DFT results

Crystal, Symmetry, Method, Result
monoclinic In₄SeS₃, No. 6, SevenNet-0+D3(BJ) (machine-learned potential), cell volume 217.6 Å³; number of formula units Z 1
tetragonal CuPt₂Ta, No. 123, mBEEF, cell volume 57.42 Å³; number of atoms in the cell 4
MgZrO3, R-3, r2SCAN, cell volume (hexagonal axes) 348.3 Å³; number of formula units Z 6
tetragonal CdCs₂GeO₄, No. 82, MACE-MPA-0 (machine-learned potential), cell volume (16 atoms) 329.3 Å³
tetragonal CaBaGe, No. 129, r2SCAN, cell volume 204.3 Å³; number of formula units Z 2; volume per atom 34.05 Å³
monoclinic KSbO₂, No. 15, B3PW91, cell volume (16 atoms) 318.2 Å³
orthorhombic AlIn₂ScN₄, No. 65, PET-MAD-S 1.6 (machine-learned potential), cell volume 179.2 Å³; number of formula units Z 2
α-Co, -, LDA, cell volume (2 atoms) 20.03 Å³